mBEEF predicts that orthorhombic Pt2Co3Cu3 (space group #21) (remark: doubtful: the cell isn't fully relaxed; another spin order may be lower) has a net magnetic moment of 6.53 μB per formula unit.

r2SCAN meta-GGA predicts that orthorhombic La3Ag3Al2 (space group #25) has a net magnetic moment of 0.00 μB per formula unit.

r2SCAN meta-GGA gives Mg2MoO5 (space group C2/m) a net magnetic moment of 0.00 μB per formula unit.

r2SCAN meta-GGA predicts that hexagonal MoB3As5 (space group #186) has a net magnetic moment of 0.00 μB per formula unit.

r2SCAN+rVV10 gives Cu5TeCl3 (space group R3m) a net magnetic moment of 0.00 μB per formula unit.

r2SCAN meta-GGA gives LaRu2B2 (space group I4/mmm) a net magnetic moment of 0.00 μB per formula unit.

vdW-DF3-opt2 gives orthorhombic LuCoC2 (space group #38) a net magnetic moment of 0.00 μB per formula unit.

DFT-LDA gives hexagonal BaCaV2O6 (space group #187) a net magnetic moment of 0.45 μB per formula unit.